First-principles data

Q: What does GFN1-xTB (tight binding) give for hexagonal NiRu11 [P-6m2]?
A: The unit cell volume is 168.0 Å³ and the number of atoms in the cell is 12.

Q: What does DFT (r2SCAN) give for hexagonal Ag2V [P6/mmm] (remark: not the ground state; doubtful)?
A: The unit cell volume (3 atoms) is 47.82 Å³.

Q: What does SevenNet-0 (machine-learned potential) give for tetragonal KCsNO8Br [I-4m2]?
A: The unit cell volume is 431.7 Å³ and the number of atoms in the cell is 24.

Q: What does MACE-MPA-0+D3(BJ) (machine-learned potential) give for Lu4S3O4 [Amm2]?
A: The unit cell volume is 340.6 Å³ and the number of formula units Z is 2.